Calculated properties

1. ErNiAs (space group P6₃/mmc, hexagonal): PBE cell volume V 214.2 Å³, number of formula units Z 4, volume per atom 17.85 Å³
2. AgNi₄Sn (space group F4̄3m, cubic): optB86b-vdW unit cell volume 318.3 Å³, number of formula units Z 4, volume per atom 13.26 Å³
3. Sc₂Al₃Si (space group Pmma, orthorhombic): r2SCAN volume of the unit cell (12 atoms) 217.2 Å³
4. KYSeS (space group C2/m, monoclinic): LDA unit cell volume (Z = 4) 415.4 Å³
5. Ti₃Rh₂In₃ (space group P6̄2m, hexagonal): r2SCAN volume of the conventional unit cell 140.8 Å³, number of formula units Z 1, volume per atom 17.60 Å³
6. Ba₂SrNP (space group P4/mmm, tetragonal): HISS+SOC unit cell volume 145.5 Å³, number of atoms in the cell 5
7. LiVSiO₄ (space group Cmcm, orthorhombic): PBE+U unit cell volume 283.4 Å³, number of atoms in the cell 28
8. Cd₄CBr₄ (space group I4/mmm, tetragonal): r2SCAN cell volume V (Z = 2) 394.9 Å³
9. Pb₂SnS₂Te (space group Immm, orthorhombic): PET-OMat-S (machine-learned potential) volume of the conventional unit cell (12 atoms) 347.8 Å³
10. MgNiAu₂O₆ (space group C2/c, monoclinic): r2SCAN+U unit cell volume (Z = 4) 466.4 Å³
11. Na₂AgSiO₄ (space group P4/nmm, tetragonal): HSE06 unit cell volume 229.6 Å³, number of formula units Z 2
12. Ca₃FeCu₂O₆ (space group C2/m, monoclinic): r2SCAN+rVV10 unit-cell volume (24 atoms) 279.0 Å³
13. rutile-type TaO₂: SevenNet-0 (machine-learned potential) volume of the unit cell (Z = 2) 71.85 Å³
14. MoTe₂ (space group P2₁/m, monoclinic): PBE+D3(BJ) cell volume 288.5 Å³, number of atoms in the cell 12
15. Li2MgBeH6 (space group P-1): r2SCAN volume of the unit cell (Z = 2) 179.0 Å³
16. Bi₄S₃O₄ (space group Amm2, orthorhombic): HSE06 volume of the conventional unit cell (Z = 2) 408.8 Å³, volume per atom 18.58 Å³
17. ZnTiAs₂O₆ (space group Cm, monoclinic): r2SCAN cell volume V 273.2 Å³, number of formula units Z 2, volume per atom 13.66 Å³
18. Zr₂CuAl₃ (space group Cm, monoclinic): r2SCAN unit cell volume 208.4 Å³, number of formula units Z 2
19. ZrPd (space group P4/nmm): PBEsol volume of the conventional unit cell 72.40 Å³, number of formula units Z 2
20. MgPt₆Zn (space group Fm3̄m, cubic): PET-OMAD-S (machine-learned potential) unit cell volume 472.0 Å³, number of atoms in the cell 32
21. SrLaAgSn (space group F-43m): r2SCAN cell volume 485.4 Å³, number of formula units Z 4, volume per atom 30.34 Å³
22. InGaPSb (space group Pmm2, orthorhombic): CHGNet 0.3.0 (machine-learned potential) (remark: doubtful: it relaxed to a cell whose proportions differ from the given one's by over 8%) conventional cell volume (8 atoms) 218.8 Å³
23. SiBiTe₃ (space group P3̄1m, trigonal): r2SCAN+D3(BJ) unit cell volume 336.9 Å³, number of atoms in the cell 10
24. GaAlNAs (space group P3m1, trigonal): PET-MAD-S 1.6 (machine-learned potential) volume of the conventional unit cell (4 atoms) 64.31 Å³, volume per atom 16.08 Å³